Calculated properties

Within DFT (r2SCAN), monoclinic Ca4HoO(BO3)3 (Cm) is found to have an elastic constant C44 of 27.8 GPa, an elastic constant C55 of 47.4 GPa, an elastic constant C66 of 56.8 GPa, an elastic constant C15 of 6.3 GPa, an elastic constant C25 of 1.2 GPa and an elastic constant C35 of 4.4 GPa. Within DFT (r2SCAN), Y5CuS4 (C2/m) is found to have an elastic constant C11 of 139 GPa, an elastic constant C12 of 71.8 GPa, an elastic constant C13 of 48.7 GPa, an elastic constant C22 of 156 GPa, an elastic constant C23 of 39.8 GPa and an elastic constant C33 of 160 GPa. Within DFT (r2SCAN), orthorhombic SrRhAs2 (Cmcm) is found to have an elastic constant C44 of 16.9 GPa, an elastic constant C55 of 24.1 GPa and an elastic constant C66 of 40.9 GPa. W2IrPt (Pmmm) was studied in DFT (r2SCAN), where its elastic constant C11 equals 696 GPa, its elastic constant C12 equals 242 GPa, its elastic constant C13 equals 85.2 GPa, its elastic constant C22 equals 558 GPa, its elastic constant C23 equals 216 GPa and its elastic constant C33 equals 691 GPa. monoclinic Cr4Fe (C2/m) was studied in DFT (r2SCAN), where its elastic constant C11 equals 286 GPa, its elastic constant C12 equals 53.9 GPa, its elastic constant C13 equals 53.5 GPa, its elastic constant C22 equals 292 GPa, its elastic constant C23 equals 51.8 GPa and its elastic constant C33 equals 269 GPa. Within DFT (r2SCAN), orthorhombic Tb3Co3Ga (Cmcm) is found to have an elastic constant C44 of 27.5 GPa, an elastic constant C55 of 26.5 GPa and an elastic constant C66 of 30.5 GPa. Within DFT (r2SCAN), Y2Zn12Al5 (R-3m) is found to have an elastic constant C11 of 137 GPa, an elastic constant C12 of 61.0 GPa, an elastic constant C13 of 66.1 GPa, an elastic constant C33 of 146 GPa, an elastic constant C44 of 35.8 GPa and an elastic constant C14 of 3.0 GPa. monoclinic DyPt8P2 (C2/m) was studied in DFT (r2SCAN), where its elastic constant C11 equals 256 GPa, its elastic constant C12 equals 180 GPa, its elastic constant C13 equals 166 GPa, its elastic constant C22 equals 263 GPa, its elastic constant C23 equals 159 GPa and its elastic constant C33 equals 248 GPa. Within r2SCAN+rVV10, monoclinic CsGaS3 (P21/c) is found to have an elastic constant C11 of 23.1 GPa, an elastic constant C12 of 11.4 GPa, an elastic constant C13 of 9.7 GPa, an elastic constant C22 of 30.9 GPa, an elastic constant C23 of 7.6 GPa and an elastic constant C33 of 38.2 GPa. Within r2SCAN+rVV10, orthorhombic Hg2CdTe2Se (Cmc21) is found to have an elastic constant C44 of 10.9 GPa, an elastic constant C55 of 10.6 GPa and an elastic constant C66 of 11.6 GPa. Within DFT (r2SCAN), CaBiRuO6 (P-31c) is found to have an elastic constant C11 of 223 GPa, an elastic constant C12 of 113 GPa, an elastic constant C13 of 62.3 GPa, an elastic constant C33 of 95.2 GPa, an elastic constant C44 of 46.5 GPa and an elastic constant C15 of 9.4 GPa. Cu5P (Cmmm) was studied in DFT (r2SCAN), where its elastic constant C44 equals 54.8 GPa, its elastic constant C55 equals 69.7 GPa and its elastic constant C66 equals 61.6 GPa. orthorhombic ScRuB4 (Cmmm) was studied in DFT (r2SCAN), where its elastic constant C11 equals 563 GPa, its elastic constant C12 equals 88.7 GPa, its elastic constant C13 equals 115 GPa, its elastic constant C22 equals 531 GPa, its elastic constant C23 equals 124 GPa and its elastic constant C33 equals 451 GPa. Within DFT (r2SCAN), monoclinic RbVO(P2O7) (P21/c) is found to have an elastic constant C44 of 10.9 GPa, an elastic constant C55 of 7.2 GPa, an elastic constant C66 of 39.1 GPa, an elastic constant C15 of -7.8 GPa, an elastic constant C25 of -2.9 GPa and an elastic constant C35 of -7.9 GPa. Within DFT (r2SCAN), tetragonal AgZnIn4 (P4/mmm) is found to have an elastic constant C11 of 77.9 GPa, an elastic constant C12 of 38.0 GPa, an elastic constant C13 of 43.2 GPa, an elastic constant C33 of 72.9 GPa, an elastic constant C44 of 21.2 GPa and an elastic constant C66 of 15.1 GPa. trigonal Sc3RhCu2 (P-3m1) was studied in DFT (r2SCAN), where its elastic constant C11 equals 172 GPa, its elastic constant C12 equals 84.0 GPa, its elastic constant C13 equals 78.5 GPa, its elastic constant C33 equals 178 GPa, its elastic constant C44 equals 38.8 GPa and its elastic constant C14 equals -6.5 GPa. Within DFT (r2SCAN), CaLa2Mg6 (P6/mmm) is found to have an elastic constant C11 of 77.2 GPa, an elastic constant C12 of 17.2 GPa, an elastic constant C13 of 15.3 GPa, an elastic constant C33 of 45.8 GPa and an elastic constant C44 of 14.4 GPa. monoclinic ZnSc2(SeO3)4 (Pc) was studied in DFT (r2SCAN), where its elastic constant C46 equals -4.3 GPa. Within DFT (r2SCAN), orthorhombic Ca8Cu3In4N5 (Immm) is found to have an elastic constant C11 of 151 GPa, an elastic constant C12 of 39.3 GPa, an elastic constant C13 of 28.2 GPa, an elastic constant C22 of 109 GPa, an elastic constant C23 of 43.1 GPa and an elastic constant C33 of 108 GPa. rhombohedral TiVS3 (R-3) was studied in DFT (r2SCAN), where its elastic constant C15 equals 4.9 GPa. triclinic Ba3WO6 (P1) was studied in DFT (r2SCAN), where its elastic constant C44 equals 38.6 GPa, its elastic constant C55 equals 30.5 GPa, its elastic constant C66 equals 42.2 GPa, its elastic constant C14 equals 1.2 GPa, its elastic constant C15 equals -5.2 GPa and its elastic constant C16 equals 6.2 GPa. triclinic SrSbF7 (P-1) was studied in DFT (r2SCAN), where its elastic constant C11 equals 76.9 GPa, its elastic constant C12 equals 22.7 GPa, its elastic constant C13 equals 13.0 GPa, its elastic constant C22 equals 61.3 GPa, its elastic constant C23 equals 37.4 GPa and its elastic constant C33 equals 48.0 GPa. Within r2SCAN+rVV10, triclinic C9H12Cl2N4 (P-1) is found to have an elastic constant C11 of 20.6 GPa, an elastic constant C12 of 8.5 GPa, an elastic constant C13 of 12.7 GPa, an elastic constant C22 of 21.4 GPa, an elastic constant C23 of 13.8 GPa and an elastic constant C33 of 28.3 GPa. Within DFT (r2SCAN), Ca2RuSnN (P4/mmm) is found to have an elastic constant C11 of 131 GPa, an elastic constant C12 of 5.9 GPa, an elastic constant C13 of 55.2 GPa, an elastic constant C33 of 276 GPa and an elastic constant C44 of 55.5 GPa. Within DFT (r2SCAN), monoclinic Sc5ZrN6 (C2/m) is found to have an elastic constant C46 of -5.3 GPa. Within r2SCAN+U, monoclinic Li2MnO3 is found to have an elastic constant C44 of 61.3 GPa, an elastic constant C55 of 65.8 GPa, an elastic constant C66 of 119 GPa, an elastic constant C15 of 15.8 GPa, an elastic constant C25 of -11.0 GPa and an elastic constant C35 of 1.4 GPa. Within DFT (r2SCAN), monoclinic PdV2O6 (C2/c) is found to have an elastic constant C46 of -11.0 GPa. orthorhombic ScIn2 (Cmmm) was studied in DFT (r2SCAN), where its elastic constant C44 equals 47.6 GPa, its elastic constant C55 equals 45.0 GPa and its elastic constant C66 equals 40.6 GPa. Sc4Sb3As (Cmmm) was studied in DFT (r2SCAN), where its elastic constant C11 equals 132 GPa, its elastic constant C12 equals 28.0 GPa, its elastic constant C13 equals 65.0 GPa, its elastic constant C22 equals 168 GPa, its elastic constant C23 equals 28.6 GPa and its elastic constant C33 equals 129 GPa. Within DFT (r2SCAN), Ca2CuGa2 (C2/m) is found to have an elastic constant C44 of 34.5 GPa, an elastic constant C55 of 24.2 GPa, an elastic constant C66 of 29.7 GPa, an elastic constant C15 of -3.1 GPa, an elastic constant C25 of 6.6 GPa and an elastic constant C35 of -2.8 GPa. Within DFT (r2SCAN), Mg4In4Sn5 (I4/m) (remark: elastically unstable) is found to have an elastic constant C11 of 49.4 GPa, an elastic constant C12 of 48.5 GPa, an elastic constant C13 of 44.0 GPa, an elastic constant C33 of 57.3 GPa, an elastic constant C44 of 7.4 GPa and an elastic constant C66 of 6.2 GPa. Within r2SCAN+rVV10, Cs2TeBr4Cl2 (I4/mmm) is found to have an elastic constant C11 of 29.1 GPa, an elastic constant C12 of 6.9 GPa, an elastic constant C13 of 10.6 GPa, an elastic constant C33 of 23.3 GPa, an elastic constant C44 of 10.7 GPa and an elastic constant C66 of 5.7 GPa.